Fe$_4$N [Pm-3m, No. 221] | DFT-PBE (remark: doubtful) | cell volume: 55.10 Å³ | number of formula units Z: 1 | volume per atom: 11.02 Å³
MnSO4 [P-1] | r²SCAN+U | cell volume (Z = 2): 158.4 Å³
double perovskite Ba$_2$GdNbO$_6$ [I4/m, No. 87] | PBE+D3 | cell volume: 306.2 Å³ | number of atoms in the cell: 20 | volume per atom: 15.31 Å³
MnO$_3$Ti-II | DFT-PBEsol | cell volume (hexagonal axes): 311.7 Å³ | number of atoms in the cell: 30
PtCuAl [Imm2] | DFT-r2SCAN | cell volume (6 atoms): 80.91 Å³
InO$_6$Sr$_2$Ta [P2$_1$/c, No. 14] | DFT-r2SCAN | cell volume: 269.9 Å³ | number of formula units Z: 2 | volume per atom: 13.50 Å³
Cs$_3$NaNb$_4$O$_{12}$ [Im-3m, No. 229] | r²SCAN+rVV10 | cell volume: 539.6 Å³ | number of atoms in the cell: 40
Mn$_3$Sn [P4mm, No. 99] | MACE-MPA-0 (machine-learned potential) (remark: doubtful) | cell volume (4 atoms): 58.70 Å³
OSn [Cmc2$_1$, No. 36] | DFT (LDA) (remark: doubtful: it relaxed to a cell whose proportions differ from the given one's by over 8%) | cell volume (Z = 8): 261.9 Å³
O$_3$ScY [R32, No. 155] | SevenNet-l3i5 (machine-learned potential) | cell volume (hexagonal axes, 30 atoms): 402.0 Å³
CuMgScZn [F-43m, No. 216] | DFT-r2SCAN | cell volume (16 atoms): 266.9 Å³ | volume per atom: 16.68 Å³
niggliite (PtSn) | r²SCANh | cell volume (Z = 2): 80.40 Å³